NaThO(AsO4) [No. 15] was studied in r2SCAN, where its field gradient Vzz (Na) equals -2.37 ×10²¹ V/m², its field gradient's asymmetry (Na) equals 0.40, its quadrupole coupling size (Na) equals 5.95 MHz, its highest NQR line (Na) equals 3.06 MHz, its field gradient Vzz (Th) equals -41.7 ×10²¹ V/m² and its field gradient's asymmetry (Th) equals 0.26.
Within r2SCAN, Ga<sub>3</sub>Sc<sub>3</sub>Zn<sub>2</sub> [Cmcm, no. 63] is found to have a field gradient Vzz (Zn) of 3.10 ×10²¹ V/m², a field gradient's asymmetry (Zn) of 0.32, a quadrupole coupling size (Zn) of 9.15 MHz and a highest NQR line (Zn) of 2.69 MHz.
Within r²SCAN+rVV10, AuIORb<sub>4</sub> [Cmcm, no. 63] is found to have a field gradient Vzz (O) of 1.17 ×10²¹ V/m², a field gradient's asymmetry (O) of 0.10, a quadrupole coupling size (O) of 0.722 MHz, a highest NQR line (O) of 0.216 MHz, a field gradient Vzz (I) of -3.50 ×10²¹ V/m² and a field gradient's asymmetry (I) of 0.23.
Within r2SCAN, Ba<sub>14</sub>IrSr [Imm2, no. 44] is found to have a field gradient Vzz (Sr) of 2.22 ×10²¹ V/m², a field gradient's asymmetry (Sr) of 0.76, a quadrupole coupling size (Sr) of 16.3 MHz and a highest NQR line (Sr) of 2.59 MHz.
CuFeCm2O6 [P21/c] was studied in r²SCAN+U, where its field gradient Vzz (Cu) equals 0.51 ×10²¹ V/m², its field gradient's asymmetry (Cu) equals 0.73, its quadrupole coupling size (Cu) equals 2.73 MHz, its highest NQR line (Cu) equals 1.48 MHz, its field gradient Vzz (Fe) equals 1.00 ×10²¹ V/m² and its field gradient's asymmetry (Fe) equals 0.81.
Within r2SCAN, BLaS<sub>3</sub> [C2/m, no. 12] is found to have a field gradient Vzz (La) of 10.4 ×10²¹ V/m², a field gradient's asymmetry (La) of 0.36, a quadrupole coupling size (La) of 51.8 MHz, a highest NQR line (La) of 11.0 MHz, a field gradient Vzz (B) of 0.25 ×10²¹ V/m² and a field gradient's asymmetry (B) of 0.32.
Within r2SCAN, AuNi<sub>2</sub>Pt<sub>6</sub> [C2/m, no. 12] is found to have a field gradient Vzz (Ni) of -0.53 ×10²¹ V/m², a quadrupole coupling size (Ni) of 2.09 MHz and a highest NQR line (Ni) of 1.05 MHz.
Ag<sub>5</sub>AsPd<sub>6</sub> [Immm, no. 71] was studied in r2SCAN, where its field gradient Vzz (As) equals 5.96 ×10²¹ V/m², its field gradient's asymmetry (As) equals 0.18, its quadrupole coupling size (As) equals 44.8 MHz and its highest NQR line (As) equals 22.5 MHz.
Within r2SCAN, FeGeTa [Pnma, no. 62] is found to have a field gradient Vzz (Ge) of 1.41 ×10²¹ V/m², a field gradient's asymmetry (Ge) of 0.40, a quadrupole coupling size (Ge) of 6.68 MHz and a highest NQR line (Ge) of 1.10 MHz.
YMgPt [Pnma] was studied in r2SCAN, where its field gradient Vzz (Y) equals 4.30 ×10²¹ V/m², its field gradient's asymmetry (Y) equals 0.08, its field gradient Vzz (Mg) equals -0.94 ×10²¹ V/m², its field gradient's asymmetry (Mg) equals 0.11, its quadrupole coupling size (Mg) equals 4.53 MHz and its highest NQR line (Mg) equals 1.36 MHz.
FN<sub>2</sub>Sr<sub>2</sub> [C2/c, no. 15] was studied in r2SCAN, where its field gradient Vzz (Sr) equals -5.28 ×10²¹ V/m², its field gradient's asymmetry (Sr) equals 0.85, its quadrupole coupling size (Sr) equals 38.9 MHz, its highest NQR line (Sr) equals 6.09 MHz, its field gradient Vzz (N) equals -4.62 ×10²¹ V/m² and its field gradient's asymmetry (N) equals 0.40.
Within r²SCAN+rVV10, La6GeBi2Te3 [C2/m] is found to have a field gradient Vzz (Ge) of 1.10 ×10²¹ V/m², a field gradient's asymmetry (Ge) of 0.07, a quadrupole coupling size (Ge) of 5.21 MHz, a highest NQR line (Ge) of 0.868 MHz, a field gradient Vzz (Bi) of 4.28 ×10²¹ V/m² and a field gradient's asymmetry (Bi) of 0.18.